Simulation summary

Crystal  Space group  Functional  Computed VBM–CBM gap [eV]
C6H7BrClN  #2  HSE06 hybrid DFT  4.75